DFT results

Tungsten-site vanadium in 2H-WSe2 was studied in hybrid DFT (HSE06), where its transition level above valence band (0/-1) equals 0.34 eV and its transition level below conduction band (0/-1) equals 1.18 eV.
Within PBE0, beryllium-site boron paired with beryllium-site lithium in wurtzite BeO is found to have a transition level above valence band (+1/0) of 0.70 eV and a transition level above valence band (0/-2) of 8.33 eV.
A copper vacancy in ordered CuAlSe0.5S1.5 (C2) was studied in r²SCAN with HSE06 band edges, where its transition level above valence band (0/-1) equals 0.16 eV and its transition level below conduction band (0/-1) equals 2.69 eV.
A native nickel interstitial in O1-NiO2 was studied in hybrid DFT (HSE06) (remark: further charges may be stable), where its transition level above valence band (+2/+1) equals 2.06 eV and its transition level below conduction band (+2/+1) equals 0.42 eV.
A tellurium vacancy in Mg3TeO6 (R-3) (site 3b, x/a = 0, y/b = 0, z/c = 0.5) was studied in r²SCAN with HSE06 band edges, where its transition level above valence band (+4/+3) equals 0.05 eV, its transition level below conduction band (+4/+3) equals 5.05 eV, its transition level above valence band (+3/+2) equals 1.37 eV, its transition level below conduction band (+3/+2) equals 3.73 eV, its transition level above valence band (+2/+1) equals 2.15 eV and its transition level below conduction band (+2/+1) equals 2.95 eV.
Nitrogen-site carbon in ordered ZnGe0.5Si0.5N2 (I-4) was studied in r²SCAN with HSE06 band edges, where its transition level above valence band (+3/+2) equals 0.11 eV, its transition level below conduction band (+3/+2) equals 3.89 eV, its transition level above valence band (+2/+1) equals 0.41 eV, its transition level below conduction band (+2/+1) equals 3.59 eV, its transition level above valence band (+1/0) equals 0.50 eV and its transition level below conduction band (+1/0) equals 3.50 eV.
An antimony vacancy in Pt4ZrHf2Sb4 (I-42m) (crystallographic site 4e, x/a = 0, y/b = 0, z/c = 0.27) was studied in hybrid DFT (HSE06), where its transition level above valence band (+1/0) equals 0.43 eV, its transition level below conduction band (+1/0) equals 1.04 eV, its transition level above valence band (0/-1) equals 0.64 eV, its transition level below conduction band (0/-1) equals 0.83 eV, its transition level above valence band (-1/-2) equals 1.25 eV and its transition level below conduction band (-1/-2) equals 0.22 eV.
Yttrium-site chromium in AuYS2 (R-3m) was studied in r²SCAN+rVV10 with HSE06 band edges, where its transition level above valence band (0/-1) equals 2.28 eV and its transition level below conduction band (0/-1) equals 0.48 eV.